DFT results

We ran r2SCAN on CaY2Ag3 (space group P-3m1) and found that its reflectance at a wavelength of 450 nm is 38 %, its reflectance at a wavelength of 550 nm is 42 %, its reflectance at a wavelength of 633 nm is 48 % and its reflectance at a wavelength of 650 nm is 56 %.
When Ca2Ni7AlP3 (space group I-4m2) is calculated with r2SCAN, the reflectance at a wavelength of 450 nm is 47 %, the reflectance at a wavelength of 550 nm is 53 %, the reflectance at a wavelength of 633 nm is 55 % and the reflectance at a wavelength of 650 nm is 56 %.
We ran r2SCAN on CrP2 (space group C2/m) and found that its reflectance at a wavelength of 450 nm is 48 %, its reflectance at a wavelength of 550 nm is 47 %, its reflectance at a wavelength of 633 nm is 45 % and its reflectance at a wavelength of 650 nm is 45 %.
We ran r2SCAN on Cr2FeNi9 (space group P4/mmm) and found that its reflectance at a wavelength of 450 nm is 65 %, its reflectance at a wavelength of 550 nm is 64 %, its reflectance at a wavelength of 633 nm is 64 % and its reflectance at a wavelength of 650 nm is 64 %.
We ran r2SCAN on CaPd3P2 (space group C2/m) and found that its reflectance at a wavelength of 450 nm is 37 %, its reflectance at a wavelength of 550 nm is 45 %, its reflectance at a wavelength of 633 nm is 58 % and its reflectance at a wavelength of 650 nm is 59 %.
When Ca3ZnGa3Ge2 (space group P-62m) is calculated with r2SCAN, the reflectance at a wavelength of 450 nm is 60 %, the reflectance at a wavelength of 550 nm is 65 %, the reflectance at a wavelength of 633 nm is 63 % and the reflectance at a wavelength of 650 nm is 62 %.
When LiBaTe2 (space group P4/nmm) is calculated with r2SCAN+rVV10, the reflectance at a wavelength of 450 nm is 15 %, the reflectance at a wavelength of 550 nm is 11 %, the reflectance at a wavelength of 633 nm is 41 % and the reflectance at a wavelength of 650 nm is 46 %.
When Sc5Pd2As (space group I4/mcm) is calculated with r2SCAN, the reflectance at a wavelength of 450 nm is 36 %, the reflectance at a wavelength of 550 nm is 42 %, the reflectance at a wavelength of 633 nm is 53 % and the reflectance at a wavelength of 650 nm is 55 %.
When PdPt2Bi2 (space group R-3m) is calculated with r2SCAN, the reflectance at a wavelength of 450 nm is 55 %, the reflectance at a wavelength of 550 nm is 64 %, the reflectance at a wavelength of 633 nm is 68 % and the reflectance at a wavelength of 650 nm is 68 %.
We ran r2SCAN+U on Ba2MgFeO6 (space group Fm-3m) and found that its reflectance at a wavelength of 450 nm is 32 %, its reflectance at a wavelength of 550 nm is 35 %, its reflectance at a wavelength of 633 nm is 28 % and its reflectance at a wavelength of 650 nm is 26 %.
When NdZn11 (space group I41/amd) is calculated with r2SCAN, the reflectance at a wavelength of 450 nm is 71 %, the reflectance at a wavelength of 550 nm is 68 %, the reflectance at a wavelength of 633 nm is 65 % and the reflectance at a wavelength of 650 nm is 64 %.
When CaRh4Ga2Si (space group R-3m) is calculated with r2SCAN, the reflectance at a wavelength of 450 nm is 47 %, the reflectance at a wavelength of 550 nm is 51 %, the reflectance at a wavelength of 633 nm is 52 % and the reflectance at a wavelength of 650 nm is 51 %.